DFT results

Crystal  Space group  measured  Method  Result
Pd6GeSi2  P-6  -  GGA-PBEsol  elastic constant C33 206.3 GPa; elastic constant C44 98.67 GPa; Poisson's ratio (Hill average) 0.362; longitudinal speed of sound in a polycrystal 5.173 km/s; transverse speed of sound in a polycrystal 2.404 km/s; elastic Debye temperature 333.2 K
zinc-blende aluminum phosphide  F4̄3m  -  LAK  elastic constant C33 143 GPa; elastic constant C44 72.3 GPa; elastic constant C66 72.3 GPa
Ba₆MgAg  I4/mmm  -  HSE  elastic constant C33 17.36 GPa; elastic constant C44 8.70 GPa; Poisson's ratio (Hill average) 0.217; longitudinal speed of sound in a polycrystal 2.386 km/s; transverse speed of sound in a polycrystal 1.435 km/s; elastic Debye temperature 125.7 K
Eu₃Fe₅O₁₂ garnet  -  C44 76.2 GPa (garnet, single crystal, 300 K)  HSE  elastic constant C33 266 GPa; elastic constant C44 75.4 GPa; elastic constant C66 75.4 GPa